Simulation summary

NaTlCa2Cl8 (P2/m, monoclinic) by r2SCAN+rVV10 -> closest Tl–Cl contact distance 2.57 Å, closest Ca–Cl contact distance 2.67 Å, closest Na–Cl contact distance 2.71 Å
Ni2MnGeO6 (R3, rhombohedral) by r2SCAN+U -> closest Ge–O contact distance 1.84 Å, closest Mn–O contact distance 1.87 Å, closest Ni–O contact distance 2.01 Å
RuRhP (F-43m, cubic) by DFT-r2SCAN -> closest Rh–P contact distance 2.39 Å, closest Ru–P contact distance 2.39 Å
NbRhZn (P63/mmc, hexagonal) by DFT-r2SCAN -> closest Rh–Zn contact distance 2.54 Å, Nb–Nb nearest-neighbor distance 2.66 Å
InSb3F18 (P-3c1, trigonal) by r2SCAN+rVV10 -> closest Sb–F contact distance 1.85 Å, closest In–F contact distance 2.08 Å
Sr2Rh3AuBi4 (P-4m2, tetragonal) by r2SCAN+rVV10 -> closest Rh–Bi contact distance 2.64 Å, closest Au–Bi contact distance 2.79 Å, closest Sr–Rh contact distance 3.54 Å
LaCuMgSe3 (P21/m, monoclinic) by DFT-r2SCAN -> closest Cu–Se contact distance 2.46 Å, closest Mg–Se contact distance 2.67 Å, closest La–Se contact distance 3.02 Å
RhPdSn2 (Pmc21) by DFT-r2SCAN -> closest Rh–Sn contact distance 2.64 Å, closest Pd–Sn contact distance 2.65 Å
CaMg2Au4 (Immm, orthorhombic) by DFT-r2SCAN -> closest Mg–Au contact distance 2.71 Å, Au–Au nearest-neighbor distance 2.74 Å, closest Ca–Au contact distance 3.11 Å
MgPtAg2 (P4/mmm, tetragonal) by DFT-r2SCAN -> Ag–Ag nearest-neighbor distance 2.80 Å, closest Mg–Pt contact distance 2.80 Å
TbNi4Si (Cmmm, orthorhombic) by DFT-r2SCAN -> closest Ni–Si contact distance 2.34 Å, closest Tb–Ni contact distance 2.77 Å
NbPt2Cu (I4/mmm, tetragonal) by DFT-r2SCAN -> closest Nb–Pt contact distance 2.75 Å, closest Pt–Cu contact distance 2.75 Å
ordered Ba0.5Ca0.5AuSn (P-3m1, trigonal) by DFT-r2SCAN -> closest Au–Sn contact distance 2.80 Å, closest Ca–Au contact distance 3.16 Å, closest Ba–Sn contact distance 3.67 Å
FeRh5Cu2 (I4/mmm, tetragonal) by DFT-r2SCAN -> closest Rh–Cu contact distance 2.62 Å, closest Fe–Rh contact distance 2.64 Å, Rh–Rh nearest-neighbor distance 2.64 Å
MgMn3Fe3P4 (P-6m2) by DFT-r2SCAN -> closest Mn–P contact distance 2.30 Å, closest Fe–P contact distance 2.40 Å, closest Mg–P contact distance 2.73 Å
Y3Ag4Ge2Si2 (Immm) by DFT-r2SCAN -> Ge–Ge nearest-neighbor distance 2.60 Å, closest Ag–Si contact distance 2.62 Å, closest Y–Ge contact distance 3.08 Å